{"formula": "CsK", "sg": "Pm-3m", "xc": "WC", "remark": "doubtful: the pseudopotential, basis or grid may have caused an error", "unit cell volume [Å³]": 145.3, "number of atoms in the cell": 2}
{"formula": "TaAlF6", "sg": "Fm-3m", "xc": "GGA-PBEsol", "unit cell volume [Å³]": 722.5, "number of atoms in the cell": 32, "volume per atom [Å³]": 22.58}
{"formula": "Sn2GeO6", "sg": "Pnma", "xc": "r2SCAN+rVV10", "unit cell volume [Å³]": 439.2, "number of formula units Z": 4}
{"formula": "Ag-Al compound Ag2Al3", "sg": "P-3m1", "xc": "r²SCAN", "unit cell volume [Å³]": 88.20, "number of atoms in the cell": 5, "volume per atom [Å³]": 17.64}
{"formula": "trigonal barium silicide", "xc": "r²SCAN", "unit cell volume [Å³]": 76.59, "number of atoms in the cell": 3}
{"formula": "Co-Pt-Pd compound Co4PtPd3", "sg": "R3m", "xc": "r²SCAN", "unit cell volume (hexagonal axes, Z = 3) [Å³]": 315.5}
{"formula": "In3AlN3Sb", "sg": "P3m1", "xc": "SCAN+rVV10", "unit cell volume (Z = 1) [Å³]": 144.6}
{"formula": "tetragonal barium titanium oxide", "sg": "P4mm", "xc": "DFT-LDA", "unit cell volume [Å³]": 61.83, "number of atoms in the cell": 5, "volume per atom [Å³]": 12.37}
{"formula": "Na4CaMo2S6 (sodium calcium molybdenum sulfide)", "sg": "C2", "xc": "r²SCAN", "unit cell volume (Z = 2) [Å³]": 579.5, "volume per atom [Å³]": 22.29}
{"formula": "K4VI6 (potassium vanadium iodide)", "sg": "Im-3m", "xc": "r2SCAN+rVV10", "unit cell volume [Å³]": 948.4, "number of formula units Z": 2, "volume per atom [Å³]": 43.11}
{"formula": "cotunnite PbCl2", "sg": "Pnma", "xc": "HSE", "unit cell volume (Z = 4) [Å³]": 340.1}
{"formula": "HgMg4S5 (mercury magnesium sulfide)", "sg": "I-4", "xc": "HSE", "unit cell volume [Å³]": 464.7, "number of formula units Z": 2}
{"formula": "Sr2ErCu2GaO7", "sg": "Ima2", "xc": "r2SCAN+U", "unit cell volume [Å³]": 668.7, "number of formula units Z": 4}
{"formula": "face-centered cubic argon", "xc": "PET-MAD-S 1.6+D3(BJ) (machine-learned potential)", "unit cell volume [Å³]": 148.8, "number of atoms in the cell": 4, "volume per atom [Å³]": 37.20}
{"formula": "Na2MgZrTe4 (sodium magnesium zirconium telluride)", "sg": "P2/m", "xc": "r²SCAN", "unit cell volume (8 atoms) [Å³]": 232.9}
{"formula": "Ta-Ag-Au compound Ta6AgAu", "sg": "Pm-3", "xc": "SG4", "unit cell volume [Å³]": 139.3, "number of formula units Z": 1, "volume per atom [Å³]": 17.41}
{"formula": "Zr-Ta-W-Mo compound ZrTaW2Mo4", "sg": "R-3m", "xc": "GGA-PBEsol", "unit cell volume (hexagonal axes) [Å³]": 388.8, "number of atoms in the cell": 24}
{"formula": "Sc4GaC2Pb", "sg": "P-6m2", "xc": "GGA-PBEsol", "unit cell volume [Å³]": 140.3, "number of atoms in the cell": 8, "volume per atom [Å³]": 17.54}
{"formula": "Tl4PoCl2", "sg": "I-42d", "xc": "r2SCAN+rVV10", "unit cell volume [Å³]": 898.8, "number of atoms in the cell": 28}
{"formula": "Ge2Si", "sg": "I4/mmm", "xc": "r²SCAN", "unit cell volume [Å³]": 113.9, "number of formula units Z": 2}
{"formula": "Ni-Pt compound Ni2Pt", "sg": "Cm", "xc": "r²SCAN", "unit cell volume [Å³]": 150.1, "number of formula units Z": 4}
{"formula": "Sr3GeO", "sg": "Imma", "xc": "DFT-LDA", "unit cell volume (20 atoms) [Å³]": 482.5}
{"formula": "Mg4Rh3Ag", "sg": "R-3m", "xc": "r²SCAN", "unit cell volume (hexagonal axes, 24 atoms) [Å³]": 367.7}
{"formula": "Ru4Al", "sg": "I4/m", "xc": "PET-OMat-S (machine-learned potential)", "unit cell volume (Z = 2) [Å³]": 139.1}
{"formula": "PbBiO2Cl", "sg": "Cmcm", "xc": "optB86b-vdW", "unit cell volume (20 atoms) [Å³]": 392.0, "volume per atom [Å³]": 19.60}
{"formula": "Lu-Mn compound LuMn2", "sg": "Cmcm", "xc": "r²SCAN", "unit cell volume [Å³]": 452.6, "number of atoms in the cell": 24}
{"formula": "B1 lead sulphide", "xc": "GGA-PBE", "unit cell volume (8 atoms) [Å³]": 215.9}
{"formula": "GeNb2O7", "sg": "C2", "xc": "r2SCAN+rVV10", "unit cell volume [Å³]": 248.8, "number of atoms in the cell": 20}
{"formula": "Ta2Te2O11", "sg": "Pnma", "xc": "r²SCAN", "unit cell volume (60 atoms) [Å³]": 710.4, "volume per atom [Å³]": 11.84}
{"formula": "TiFe6Ge6 (titanium iron germanide)", "sg": "P6/mmm", "xc": "r²SCAN", "unit cell volume [Å³]": 176.5, "number of formula units Z": 1}
{"formula": "Pb2TaSnO6", "sg": "P4/mmm", "xc": "GGA-PBEsol", "unit cell volume (Z = 1) [Å³]": 136.2}
{"formula": "CuSiPS", "sg": "P3m1", "xc": "r2SCAN+rVV10", "unit cell volume [Å³]": 70.16, "number of formula units Z": 1}